Computed values

r2SCAN+D4 gives TiI₃Br (Pc, #7) a unit cell volume (10 atoms) of 370.7 Å³ and a volume per atom of 37.07 Å³.
DFT-r2SCAN gives DyFeGe₂ (P2₁/m, #11) a unit cell volume (8 atoms) of 145.0 Å³.
PET-OMat-S (machine-learned potential) gives NiGaSe2 (P-4m2) a conventional cell volume (Z = 1) of 86.83 Å³.
PET-MAD-S 1.6 (machine-learned potential) gives Pt₈Al (I4/mmm, #139) a unit cell volume of 271.7 Å³, a number of atoms in the cell of 18 and a volume per atom of 15.09 Å³.
GFN1-xTB (tight binding) predicts that HfTi₅C₄ (P3m1, #156) has a cell volume V (10 atoms) of 126.9 Å³ and a volume per atom of 12.69 Å³.
r2SCAN+rVV10 predicts that WMoS₂Se₂ (Cm, #8) has a unit cell volume (12 atoms) of 233.4 Å³.
optB88-vdW predicts that Ga₂Se₂Te (R3m, #160) has a volume of the conventional unit cell (hexagonal axes) of 372.3 Å³ and a number of atoms in the cell of 15.
DFT-PBE predicts that L12 zirconium trialuminide (Pm3̄m, #221) has a unit cell volume (Z = 1) of 69.14 Å³ and a volume per atom of 17.28 Å³.
PET-OMat-S (machine-learned potential) predicts that Cd₂ZnS₂Se (P3m1, #156) has a unit-cell volume of 151.8 Å³ and a number of atoms in the cell of 6.
PET-OMAD-S (machine-learned potential) gives B19 WIr (Pmma) a volume of the unit cell of 58.88 Å³, a number of atoms in the cell of 4 and a volume per atom of 14.72 Å³.
DFT-PBEsol gives KRb₃Br₃ClF₄ (Amm2, #38) a cell volume V of 605.0 Å³ and a number of atoms in the cell of 24.
PET-OMat-S (machine-learned potential) gives Ti₆Ga₂C (Fm3̄m, #225) a volume of the unit cell of 549.1 Å³ and a number of atoms in the cell of 36.
DFT-r2SCAN gives C40 TaSi2 (P6422) a cell volume of 129.9 Å³ and a number of formula units Z of 3.
r2SCAN+rVV10 gives Pt₇Cu₂AgAlO₂ (R3m, #160) a unit-cell volume (hexagonal axes) of 518.7 Å³, a number of formula units Z of 3 and a volume per atom of 13.30 Å³.
DFT-r2SCAN predicts that AuCu4Al5 (Cm) has a unit cell volume (Z = 2) of 288.4 Å³ and a volume per atom of 14.42 Å³.
vdW-DF-cx predicts that CaPbS₂ (P4/mmm, #123) has a unit cell volume of 97.76 Å³ and a number of formula units Z of 1.
DFT-r2SCAN predicts that Y₂Re₃NiSi₄ (P4̄m2, #115) has a unit cell volume (Z = 1) of 165.1 Å³ and a volume per atom of 16.51 Å³.
DFT (LDA) predicts that Na₂Ti₆O₁₃ (sodium hexatitanate) (C2/m, #12) has a unit-cell volume (42 atoms) of 492.2 Å³.
SevenNet-0 (machine-learned potential) gives ZrPdNiSi₂ (I4̄m2, #119) a cell volume V of 149.6 Å³ and a number of atoms in the cell of 10.
DFT-r2SCAN gives TlPb₂Bi (I4̄m2, #119) a unit cell volume (Z = 2) of 250.7 Å³ and a volume per atom of 31.34 Å³.
r2SCAN+rVV10 gives CuHgPS4 (Pna21) a volume of the unit cell of 583.8 Å³, a number of formula units Z of 4 and a volume per atom of 20.85 Å³.
DFT-PBEsol predicts that BaSr₂Ga (P4mm, #99) has a volume of the unit cell of 165.0 Å³ and a number of formula units Z of 1.
r2SCAN+rVV10 predicts that Rb₃HSe (Pm3̄m, #221) has a unit cell volume of 153.7 Å³ and a number of formula units Z of 1.
HSEsol gives tetragonal potassium azide a volume of the unit cell of 257.3 Å³, a number of atoms in the cell of 16 and a volume per atom of 16.08 Å³.